{"compound": "HfZrNiS4", "space_group": "Cm", "method": "r²SCAN", "shortest distance from Hf to its first shell of neighbours [Å]": 2.502, "longest distance from Hf to its first shell of neighbours [Å]": 2.906}